Calculated properties

[PBEsol] BaIn₂ in Fd3̄m: lowest ω_opt(Γ) (< 0 if imaginary) = 64.80 cm^-1, electron-phonon coupling constant λ = 0.672, mean free path of electrons at 300 K = 5.068 nm
[GAM] RuAl₂ in I4/mmm, uniaxially strained by -1.5% along [110]: lowest ω_opt(Γ) (< 0 if imaginary) = 280.5 cm^-1
[rVV10] Sn₃GeS₂Se₆ in P3m1, uniaxially strained by +2.4% along [11̄00]: lowest ω_opt(Γ) (< 0 if imaginary) = 16.16 cm^-1
[MACE-MPA-0 (machine-learned potential)] Sr2Ge3Al in P-6m2: lowest ω_opt(Γ) (< 0 if imaginary) = -46.98 cm^-1
[HSE06] KLa₂NbO₆ in C2/m, (010) in-plane biaxial strain of +3%, no out-of-plane cell relaxation: lowest ω_opt(Γ) (< 0 if imaginary) = 77.33 cm^-1
[HSE06+D3(BJ)] PtNiSe₄ in P2/m, in the PtNiS₄ lattice: lowest ω_opt(Γ) (< 0 if imaginary) = 88.16 cm^-1
[HSE06] MgY₂ScP in P4/mmm: lowest ω_opt(Γ) (< 0 if imaginary) = 86.97 cm^-1
[SevenNet-l3i5 (machine-learned potential)] NbRu₅PtAl₅ in I4̄m2: lowest ω_opt(Γ) (< 0 if imaginary) = 73.64 cm^-1
[vdW-DF3-opt2] BaMgO₂ in P4/nmm: lowest ω_opt(Γ) (< 0 if imaginary) = 82.21 cm^-1
[r²SCAN] TaVPd₂Al₂ in P4̄m2: lowest ω_opt(Γ) (< 0 if imaginary) = 135.7 cm^-1
[optB88-vdW] tantalum tetratelluride (TaTe₄) in P4/mcc: lowest ω_opt(Γ) (< 0 if imaginary) = 48.53 cm^-1
[MACE-MPA-0 (machine-learned potential)] FeNi₅ in Cmmm: lowest ω_opt(Γ) (< 0 if imaginary) = 162.5 cm^-1
[SevenNet-0+D3(BJ) (machine-learned potential)] La2AlInO6 in R-3: lowest ω_opt(Γ) (< 0 if imaginary) = 55.17 cm^-1
[PBEsol] Ga₆NP₅ in Pmm2: lowest ω_opt(Γ) (< 0 if imaginary) = 71.46 cm^-1, average lattice thermal conductivity at 300 K = 28.49 W/(m K), isotropic average of the lattice thermal conductivity tensor at 300 K in the absence of isotopic disorder = 29.56 W/(m K)
[r²SCAN] CoNi₃Al₄ in P4/mmm: lowest ω_opt(Γ) (< 0 if imaginary) = 160.4 cm^-1
[r²SCAN] MoCo2 in Fd-3m: lowest ω_opt(Γ) (< 0 if imaginary) = 122.6 cm^-1